Simulation summary

ScNb2Al4 in I4/mmm by DFT (r2SCAN) → unit cell volume (14 atoms) 249.3 Å³, volume per atom 17.81 Å³
orthoferrite YbFeO3 in Pnma by r2SCAN+D3 → unit cell volume (Z = 4) 217.0 Å³
Mn6ZnGeN2 in P4/mmm by DFT-PBEsol → unit cell volume (10 atoms) 103.3 Å³
Ir3Co4Pt in P4mm by DFT (r2SCAN) → unit cell volume (Z = 1) 102.6 Å³, volume per atom 12.83 Å³
CoRu3Sn8 in P422 by HSEsol → unit cell volume (12 atoms) 221.4 Å³
C14 YOs2 in P6_3/mmc by DFT (r2SCAN) → unit cell volume (Z = 4) 214.6 Å³
Rb2GeClIBr2 in Immm by DFT-PBEsol → unit cell volume 511.6 Å³, number of formula units Z 2
IrGe in Pnma by r2SCAN+SOC → unit cell volume 125.1 Å³, number of atoms in the cell 8
PdCdAs in I4/mmm by DFT (r2SCAN) → unit cell volume 226.7 Å³, number of atoms in the cell 12, volume per atom 18.89 Å³
V2O5 in Cmmm by PET-OMAD-S (machine-learned potential) → unit cell volume (14 atoms) 157.8 Å³, volume per atom 11.27 Å³
Lu2TiO5 in Cmcm by hybrid DFT (HSE06) → unit cell volume 444.8 Å³, number of formula units Z 4
Y2ScZrO5N in R3m by DFT (r2SCAN) → unit cell volume (hexagonal axes, 30 atoms) 415.2 Å³
Cu16HgCd7Si8S32 in Cm by hybrid DFT (HSE06) → unit cell volume 2496 Å³, number of formula units Z 2
K2TaNbO6 in P4/mmm by AM05 → unit cell volume (10 atoms) 126.9 Å³, volume per atom 12.69 Å³
SbSF in Cmc21 by DFT (r2SCAN) → unit cell volume 522.5 Å³, number of formula units Z 8, volume per atom 21.77 Å³
NbMoVCrC2 in P4mm by hybrid DFT (HSE06) → unit cell volume (6 atoms) 67.64 Å³
GaAlN2 in P3m1 by PET-OMAD-S (machine-learned potential) → unit cell volume 43.72 Å³, number of atoms in the cell 4
RbFePtF6 in F-43m by r2SCAN+U → unit cell volume 569.5 Å³, number of formula units Z 4, volume per atom 15.82 Å³
YScSe3 in P6_3/mmc by r2SCAN+rVV10 → unit cell volume (10 atoms) 276.9 Å³, volume per atom 27.69 Å³
KYCo2O6 in P4/mmm by MACE-MPA-0 (machine-learned potential) → unit cell volume (10 atoms) 110.4 Å³, volume per atom 11.04 Å³
MoRe3Os4 in P-6m2 by DFT (r2SCAN) → unit cell volume (8 atoms) 115.4 Å³, volume per atom 14.43 Å³
Ga3Sb2P in Imm2 by PET-OMat-S (machine-learned potential) → unit cell volume (Z = 2) 319.9 Å³, volume per atom 26.66 Å³
K2CdZnAs2 in P-6m2 by DFT-PBEsol → unit cell volume 166.6 Å³, number of atoms in the cell 6, volume per atom 27.76 Å³
PtGe2 in Pnnm by DFT (r2SCAN) → unit cell volume 106.3 Å³, number of atoms in the cell 6
V2Ni2Pb in Pmc2_1 by DFT-PBE → unit cell volume 148.0 Å³, number of atoms in the cell 10, volume per atom 14.80 Å³
BiSbOSe2 in Cmc2_1 by DFT (r2SCAN) → unit cell volume (20 atoms) 484.6 Å³
Ta6Ni8Be15 in Fm-3m by DFT (r2SCAN) → unit cell volume (116 atoms) 1201 Å³, volume per atom 10.35 Å³
AlB3N4 in P-6m2 by PBE+D3(BJ) → unit cell volume (8 atoms) 82.89 Å³, volume per atom 10.36 Å³
Ga4BAs3Sb2 in Cm by HSEsol+SOC → unit cell volume 446.3 Å³, number of atoms in the cell 20
MgBr2 in P-3m1 by DFT-PBEsol → unit cell volume 83.40 Å³, number of atoms in the cell 3
Ta2TcSbS6 in C2/m by optB86b-vdW → unit cell volume 802.4 Å³, number of atoms in the cell 40
RbMg4P2Sb in P4/mmm by DFT (r2SCAN) → unit cell volume 214.9 Å³, number of formula units Z 1